According to GGA-PBE, Pb6 S3 Se1 Te2 (P2/m, No. 10) has a conventional cell volume of 364.3 Å³, a number of formula units Z of 1 and a volume per atom of 30.36 Å³.

According to GGA-PBEsol, TiO2 (I-42d) has a conventional cell volume of 290.4 Å³, a number of formula units Z of 4 and a volume per atom of 24.20 Å³.

At the GGA-PBEsol level, Hf1 N2 Sr1 (P4/nmm, No. 129) shows a conventional cell volume (Z = 2) of 131.6 Å³.

According to PBEsol+D3(BJ), H1 Li1 Mg1 Se1 (R-3m, No. 166) has a conventional cell volume (hexagonal axes, 24 atoms) of 409.7 Å³ and a volume per atom of 17.07 Å³.

According to PET-MAD-S 1.6 (machine-learned potential), Ag (Fm-3m) has a conventional cell volume (4 atoms) of 69.85 Å³.

At the HSE level, Ga1 Si3 Y4 (Cm, No. 8) shows a conventional cell volume (Z = 2) of 354.6 Å³.

According to SevenNet-l3i5 (machine-learned potential), Mo2 Nb1 (I4/mmm, No. 139) has a conventional cell volume (Z = 2) of 99.64 Å³ and a volume per atom of 16.61 Å³.

At the PET-MAD-S 1.6 (machine-learned potential) level, S1 Sn5 Te4 (I4/mmm, No. 139) shows a conventional cell volume of 622.1 Å³ and a number of formula units Z of 2.